Calculated properties

tetragonal YSi2, under biaxial strain of +1% in the (001) plane | HSE06 hybrid DFT | theoretical energy gap 0.0 eV; vs observed: unstrained YSi2 (phase not stated): band gap = 0 eV (metallic, no gap)